Task: estimate the LDA result for cubic InRbCs2F6 in No. 225.
Answer: conventional cell volume 786.7 Å³ and number of atoms in the cell 40

Task: estimate the r²SCAN+rVV10 result for LiY2CuTe4 in P3m1.
Answer: unit cell volume 234.5 Å³, number of atoms in the cell 8 and volume per atom 29.31 Å³